Calculated properties

Q: What does PBE give for Cd2SSe [P3m1]?
A: The volume of the conventional unit cell (4 atoms) is 112.6 Å³.

Task: estimate the MACE-MPA-0+D3(BJ) (machine-learned potential) result for IrCuS<sub>2</sub> [C2/m].
Answer: volume of the unit cell (Z = 4) 263.3 Å³

Q: What does r²SCAN0 give for ZnLa<sub>2</sub>BaO<sub>5</sub> [I4/mcm]?
A: The volume of the unit cell is 546.5 Å³, the number of formula units Z is 4 and the volume per atom is 15.18 Å³.

Q: What does PET-OMAD-S (machine-learned potential) give for BeCdSeTe [P3m1]?
A: The unit-cell volume (4 atoms) is 99.64 Å³.

Q: What does PET-OMat-S (machine-learned potential) give for MoWC<sub>2</sub> [P-3m1]?
A: The volume of the unit cell is 42.37 Å³ and the number of formula units Z is 1.

Q: What does r²SCAN+rVV10 give for TiHfSbSe<sub>6</sub> [C2/m]?
A: The unit-cell volume (72 atoms) is 1834 Å³ and the volume per atom is 25.47 Å³.

Q: What does PBEsol give for FeCs<sub>2</sub>GeTe<sub>4</sub> [I-42m]?
A: The unit cell volume is 569.9 Å³ and the number of formula units Z is 2.

Task: estimate the PBEsol result for Ag<sub>5</sub>LaSe<sub>4</sub> [C2/m].
Answer: unit-cell volume (20 atoms) 465.7 Å³

Q: What does EAM (force field) give for L12 TaCo3 [Pm-3m]?
A: The cell volume V (Z = 1) is 49.33 Å³.

Q: What does SevenNet-l3i5 (machine-learned potential) give for TaZr<sub>3</sub>Si<sub>4</sub>C<sub>8</sub> [P1]?
A: The unit cell volume is 206.0 Å³ and the number of atoms in the cell is 16.

Q: What does HSE06+D3 give for orthorhombic Pd3NdH4 [Imm2]?
A: The unit cell volume (Z = 6) is 502.1 Å³.

Task: estimate the GAM result for Ni<sub>2</sub>ScLa [Amm2].
Answer: volume of the conventional unit cell 163.3 Å³ and number of formula units Z 2

Task: estimate the PBE result for NbSiC2 [P3m1].
Answer: volume of the conventional unit cell (Z = 1) 49.65 Å³ and volume per atom 12.41 Å³

Task: estimate the LDA result for ZrSSe [P-3m1].
Answer: unit-cell volume (Z = 2) 132.8 Å³ and volume per atom 22.14 Å³

Q: What does vdW-DF3-opt2 give for In<sub>4</sub>Se<sub>3</sub> [Pnnm]?
A: The unit-cell volume (28 atoms) is 783.2 Å³.

Task: estimate the LAK result for rock-salt VN.
Answer: conventional cell volume (Z = 4) 71.04 Å³ and volume per atom 8.880 Å³

Q: What does HISS give for ordered LaGe<sub>0.25</sub>Si<sub>0.75</sub> [Pmm2]?
A: The cell volume is 207.8 Å³, the number of atoms in the cell is 8 and the volume per atom is 25.98 Å³.

Q: What does rev-vdW-DF2 give for InMnCu<sub>2</sub> [Fm-3m]?
A: The volume of the conventional unit cell is 233.4 Å³, the number of atoms in the cell is 16 and the volume per atom is 14.59 Å³.

Q: What does HSE06 give for Co<sub>7</sub>Nb<sub>6</sub> mu phase?
A: The unit cell volume (hexagonal axes, 39 atoms) is 560.4 Å³.

Task: estimate the HSE06 result for Zn4SSe2Te [P-4m2].
Answer: cell volume (8 atoms) 189.5 Å³

Task: estimate the PBE result for hexagonal close-packed Lu.
Answer: unit cell volume (2 atoms) 58.24 Å³

Q: What does r²SCAN give for B2 AuLi?
A: The conventional cell volume (Z = 1) is 29.33 Å³ and the volume per atom is 14.66 Å³.

Task: estimate the SevenNet-l3i5 (machine-learned potential) result for RbLiSe [F-43m].
Answer: cell volume 400.2 Å³, number of formula units Z 4 and volume per atom 33.35 Å³

Task: estimate the PBEsol result for BaIn3Bi [I4mm].
Answer: conventional cell volume 319.1 Å³ and number of formula units Z 2

Q: What does r²SCAN+rVV10 give for CuTlS [P4/nmm]?
A: The cell volume (6 atoms) is 122.8 Å³ and the volume per atom is 20.47 Å³.

Q: What does r²SCAN+rVV10 give for PdNiBa<sub>3</sub> [R3m]?
A: The unit cell volume (hexagonal axes, Z = 3) is 599.2 Å³ and the volume per atom is 39.95 Å³.

Q: What does PBE give for InLi<sub>3</sub> [P6<sub>3</sub>/mmc]?
A: The unit-cell volume is 151.0 Å³, the number of atoms in the cell is 8 and the volume per atom is 18.88 Å³.

Task: estimate the r²SCAN result for In<sub>4</sub>V [Im-3m].
Answer: unit cell volume (Z = 2) 252.9 Å³ and volume per atom 25.29 Å³

Task: estimate the PBEsol result for Sn<sub>4</sub>CuAg<sub>2</sub>Co [P3m1].
Answer: unit cell volume 157.5 Å³ and number of atoms in the cell 8

Task: estimate the HSE06+D3 result for ordered InTe<sub>0.5</sub>Se<sub>0.25</sub>S<sub>0.25</sub> [R3m].
Answer: volume of the unit cell (hexagonal axes) 771.9 Å³, number of atoms in the cell 24 and volume per atom 32.16 Å³

Task: estimate the r²SCAN+rVV10 result for SnRbAs [P6<sub>3</sub>mc].
Answer: unit cell volume (6 atoms) 197.9 Å³

Q: What does r²SCAN give for ZnMgAs<sub>2</sub> [Pca2<sub>1</sub>]?
A: The volume of the unit cell is 331.2 Å³ and the number of formula units Z is 4.